sodium hafnium iodide Na$_{2}$HfI$_{6}$ (R$\bar{3}$, rhombohedral) | PET-OMat-S+D3(BJ) (machine-learned potential) | cell volume V (hexagonal axes) 990.9 Å³ | number of formula units Z 3 | volume per atom 36.70 Å³